DFT results

| Crystal | Symmetry | Functional | Result |
|---|---|---|---|
| CdPbSe2 | Pmc21 | HSE06 hybrid DFT | cell volume 268.0 Å³; number of formula units Z 2 |
| AlY₂Te | Cmcm, #63 | HSE06 hybrid DFT | cell volume (Z = 4) 433.4 Å³ |
| GaScN₂ | R3̄m, #166 | GGA-PBEsol | cell volume (hexagonal axes) 247.6 Å³; number of formula units Z 6; volume per atom 10.32 Å³ |
| Na2Bi2S3Te | Cm | PET-MAD-S 1.6 (machine-learned potential) | cell volume 417.7 Å³; number of formula units Z 2; volume per atom 26.11 Å³ |